Calculations on KSbO2 [C2/c] with DFT (r2SCAN) yield a total magnetic moment of 0.00 μB per formula unit.
Calculations on HgCH4 [P21/m] with r²SCAN+D4 yield a total magnetic moment of 0.00 μB per formula unit.
Calculations on AgZnGaTe3 [I-42d] with DFT (r2SCAN) yield a total magnetic moment of 0.00 μB per formula unit.
With DFT (r2SCAN), we obtain for ZrHfSrBaO6 [F-43m, no. 216] a total magnetic moment of 0.00 μB per formula unit.